r²SCAN+rVV10 gives tetragonal CoGa2 intermetallic (space group P4/mmm) (+2% biaxial strain in the (110) plane, other dimensions held) an average DOS within approximately ±0.2 eV of the Fermi level of 0.524 states/eV per atom, a mean Fermi velocity ⟨vF⟩ of 5.403 10⁵ m/s, a ħω_p (directional average) of 5.785 eV, a bulk resistivity × MFP, directional mean of 9.612 10⁻¹⁶ Ω m², a strain-induced change in total energy of 11.91 meV atom⁻¹ and a direction-averaged in-plane stress σip (positive for tension) of 6.244 GPa.
r2SCAN gives rhombohedral La3O3Se (space group R-3) an electron population outside the atomic regions per formula unit of 0.23.
r2SCAN gives SrGa2Al6 (space group P4/mmm) an intraband plasma frequency of 6.18 eV, an rms electron group velocity at EF of 8.60 ×10⁵ m/s, a ρ0 × λ of 12.0 ×10⁻¹⁶ Ω m², a smallest intraband plasma frequency of 3.62 eV, a maximum plasma energy ħω_p of 7.12 eV and a ρ × λ (best axis) of 9.27 ×10⁻¹⁶ Ω m².
r2SCAN predicts that trigonal lutetium silver scandium oxide LuAg2ScO4 (space group P-3m1) has a dNN(Ag–O) of 2.07 Å, a dNN(Sc–O) of 2.15 Å and a dNN(Lu–O) of 2.20 Å.